Calculated properties

We ran G0W0@HSE06 on Zn₄O₃S (Pmn2₁, #31) and found that its minimum direct G0W0 band gap (HSE06 starting point) is 3.42 eV and its smallest vertical gap relative to the band gap E_g, both from HSE06-based G₀W₀ is 0.00 eV.